{"formula": "SrGaSbO5", "sg": "#15", "xc": "r2SCAN", "lattice vibrational entropy at 50 K [J/(mol K)]": 11.2, "lattice vibrational entropy at 100 K [J/(mol K)]": 40.8, "lattice vibrational entropy at 200 K [J/(mol K)]": 104.0, "lattice vibrational entropy at 298 K [J/(mol K)]": 158.4, "lattice vibrational entropy at 600 K [J/(mol K)]": 276.8, "lattice vibrational entropy at 1000 K [J/(mol K)]": 373.6}
{"formula": "Sc3Br7Cl", "sg": "Cm", "xc": "r²SCAN+rVV10", "energy above the convex hull [meV atom⁻¹]": 19, "E_coh [eV atom⁻¹]": 4.17, "DOS at the Fermi level [per eV per atom]": 0.40, "bare Sommerfeld coefficient [mJ/(mol K²)]": 10.3, "crystallographic density Dx [g/cm^3]": 3.91}
{"formula": "yttrium dodecaboride (YB12)", "sg": "#225", "xc": "r²SCAN, quasi-harmonic to first order, at constant pressure, with the electrons' part, if any", "CP (r²SCAN, T = 300 K) [J/(mol K)]": 170}
{"formula": "Ca3SbP", "sg": "#51", "xc": "r²SCAN+rVV10", "energy above the convex hull [meV atom⁻¹]": 57, "E_coh [eV atom⁻¹]": 3.83, "DOS at the Fermi level [per eV per atom]": 0.02, "bare Sommerfeld coefficient [mJ/(mol K²)]": 0.25, "crystallographic density Dx [g/cm^3]": 3.10, "formation enthalpy with spin-orbit coupling [eV atom⁻¹]": -1.230}
{"formula": "ScZrTi2P2", "sg": "I4mm", "xc": "PBEsol+DMFT", "electronic specific heat coefficient [mJ/(mol K²)]": 13.362}
{"formula": "NdCu9Sn4", "sg": "#140", "xc": "r2SCAN", "remark": "4f levels left out", "energy above the convex hull [meV atom⁻¹]": 0.0, "DOS at the Fermi level [per eV per atom]": 0.22, "bare Sommerfeld coefficient [mJ/(mol K²)]": 7.1, "crystallographic density Dx [g/cm^3]": 8.76, "formation enthalpy with spin-orbit coupling [eV atom⁻¹]": -0.160}
{"formula": "Co2AlO4", "sg": "#74", "xc": "r²SCAN+U", "lattice vibrational entropy at 50 K [J/(mol K)]": 2.1, "lattice vibrational entropy at 100 K [J/(mol K)]": 14.0, "lattice vibrational entropy at 200 K [J/(mol K)]": 51.8, "lattice vibrational entropy at 298 K [J/(mol K)]": 92.4, "lattice vibrational entropy at 600 K [J/(mol K)]": 191.1, "lattice vibrational entropy at 1000 K [J/(mol K)]": 275.1}
{"formula": "PtCu2Al", "sg": "#123", "xc": "PBEsol", "minimum optical phonon frequency ω_min at the Γ point (imaginary modes negative) [cm⁻¹]": 125.9, "orientation-averaged linear thermal expansion coefficient αL(300 K) [ppm/K]": 11.97, "thermodynamic Grüneisen parameter γth at 300 K": 2.178, "isobaric heat capacity at 300 K [J/(mol K)]": 96.44, "third-law entropy at 298.15 K [J/(mol K)]": 130.80}
{"formula": "BaCd", "sg": "Pm-3m", "xc": "r²SCAN, harmonic", "upper-to-lower edge frequency ratio of the lowest phonon band gap (r2SCAN, 1 if no gap)": 1, "ZPVE (r²SCAN) [meV atom⁻¹]": 11.3, "S_vib(298 K, r2SCAN) [J/(mol K)]": 114.2}
{"formula": "silicon carbide (SiC)", "sg": "#223", "xc": "r²SCAN, harmonic, at constant volume", "molar heat capacity at constant volume at 298 K (harmonic, r²SCAN) [J/(mol K)]": 27.8, "observed": "SiC (phase not stated): heat capacity = 26.8 J/(mol K) (298 K)"}
{"formula": "Nb2WSi6", "sg": "#21", "xc": "PBEsol+DMFT", "electronic specific heat coefficient [mJ/(mol K²)]": 6.966}
{"formula": "Ba2InGa4Al3", "sg": "#115", "xc": "r2SCAN", "energy above the convex hull [meV atom⁻¹]": 23, "E_coh [eV atom⁻¹]": 3.29, "DOS at the Fermi level [per eV per atom]": 0.22, "bare Sommerfeld coefficient [mJ/(mol K²)]": 5.1, "crystallographic density Dx [g/cm^3]": 5.29}
{"formula": "RhPt5Zn6", "sg": "#10", "xc": "r2SCAN", "energy above the convex hull [meV atom⁻¹]": 14, "E_coh [eV atom⁻¹]": 4.16, "DOS at the Fermi level [per eV per atom]": 0.24, "bare Sommerfeld coefficient [mJ/(mol K²)]": 7.0, "crystallographic density Dx [g/cm^3]": 14.55, "formation enthalpy with spin-orbit coupling [eV atom⁻¹]": -0.572}
{"formula": "Ti2V2CN3", "sg": "#65", "case": "+3.6% uniaxial strain along [001]", "xc": "PBEsol+DMFT", "electronic specific heat coefficient [mJ/(mol K²)]": 12.824}
{"formula": "RhCo3N", "sg": "#221", "xc": "PBEsol+DMFT", "electronic specific heat coefficient [mJ/(mol K²)]": 59.10}
{"formula": "LiBiSe2", "sg": "#227", "xc": "r²SCAN+rVV10, quasi-harmonic to first order, at constant pressure, with the electrons' part, if any", "CP (r²SCAN, T = 300 K) [J/(mol K)]": 101.6}